Calculated properties

We ran r2SCAN with HSE06 band edges on a gadolinium atom occupying a copper lattice site (Gd_Cu) in chalcopyrite copper aluminum disulfide (I-42d) (in the growth regime where the defect forms most readily) and found that its defect formation energy of the +1 charge state for E_F at the valence band edge is 1.99 eV, its defect formation energy of the 0 charge state for E_F at the valence band edge is 3.72 eV, its defect formation energy of the -1 charge state for E_F at the valence band edge is 6.56 eV, its defect formation energy of the -2 charge state for E_F at the valence band edge is 9.65 eV and its defect formation energy of the -3 charge state for E_F at the valence band edge is 13.34 eV.
We ran r2SCAN+rVV10 with HSE06 band edges on antisite cadmium on the silver sublattice (Cd_Ag) in InCdAgSe3 (Cm) (in the growth regime where the defect forms most readily) and found that its defect formation energy of the +1 charge state for E_F at the valence band edge is -0.44 eV and its defect formation energy of the 0 charge state for E_F at the valence band edge is 0.29 eV.
We ran r2SCAN with HSE06 band edges on an oxygen self-interstitial (O_i) in Y7LaO12 (C2/c) (in the growth regime where the defect forms most readily) and found that its defect formation energy of the +1 charge state for E_F at the valence band edge is 1.03 eV, its defect formation energy of the 0 charge state for E_F at the valence band edge is 1.83 eV, its defect formation energy of the -1 charge state for E_F at the valence band edge is 3.84 eV and its defect formation energy of the -2 charge state for E_F at the valence band edge is 5.57 eV.
We ran r2SCAN with HSE06 band edges on a zirconium atom occupying a lanthanum lattice site (Zr_La) in GaLa2N3 (C2/c) (Wyckoff site 8f, x = 0.24, y = 0.21, z = 0.85, chemical potentials fixed by the decomposition phases) (remark: further charges may be stable) and found that its defect formation energy of the +1 charge state for E_F at the valence band edge is -0.13 eV, its defect formation energy of the 0 charge state for E_F at the valence band edge is 2.34 eV and its defect formation energy of the -1 charge state for E_F at the valence band edge is 5.27 eV.
We ran r2SCAN with HSE06 band edges on a fluorine atom occupying a sulfur lattice site (F_S) in zinc sulphide (P3m1) (Wyckoff position 1a at (0, 0, 0.34), chemical potentials most favourable to the defect) and found that its defect formation energy of the +1 charge state for E_F at the valence band edge is -0.71 eV and its defect formation energy of the -1 charge state for E_F at the valence band edge is 4.34 eV.
We ran r2SCAN+rVV10 with HSE06 band edges on a hydrogen interstitial defect (H_i) in Ga2Ag2TeSe3 (C2) (in the growth regime where the defect forms most readily) and found that its defect formation energy of the +1 charge state for E_F at the valence band edge is 0.88 eV and its defect formation energy of the -1 charge state for E_F at the valence band edge is 2.87 eV.
When a sulfur-site vacancy (V_S) in ordered GeSe0.5S0.5 (P2_1/m) (in the growth regime where the defect forms most readily) is calculated with r2SCAN+rVV10 with HSE06 band edges, the defect formation energy of the +2 charge state for E_F at the valence band edge is 1.02 eV, the defect formation energy of the +1 charge state for E_F at the valence band edge is 1.48 eV and the defect formation energy of the 0 charge state for E_F at the valence band edge is 1.80 eV.
We ran r2SCAN with HSE06 band edges on As on Te's site in arsenopyrite-type RuSbTe (P21/c) (in the growth that favours it most) and found that its defect formation energy of the 0 charge state for E_F at the valence band edge is 0.92 eV and its defect formation energy of the -1 charge state for E_F at the valence band edge is 0.93 eV.